First-principles data

PET-OMAD-S (machine-learned potential) predicts that GaBP2 (space group P-4m2) has a lowest zone-centre optic mode frequency (negative when imaginary) of 157.9 cm^-1, an α_V/3 (300 K) of 4.642 10⁻⁶/K, an α_⊥c(300 K) of 2.960 10⁻⁶/K, a linear thermal expansivity along c at 300 K of 8.007 10⁻⁶/K, a thermodynamic Grüneisen parameter γ_th at 300 K of 0.772 and an isobaric heat capacity C_p at T = 300 K of 77.00 J/(mol K). DFT-PBEsol gives In2AlAs3 (space group Imm2, no. 44) a lowest zone-centre optic mode frequency (negative when imaginary) of 50.45 cm^-1, an α_V/3 (300 K) of 4.758 10⁻⁶/K, a thermodynamic Grüneisen parameter γ_th at 300 K of 0.592, an isobaric heat capacity C_p at T = 300 K of 139.80 J/(mol K) and a standard entropy at 298.15 K of 212.04 J/(mol K).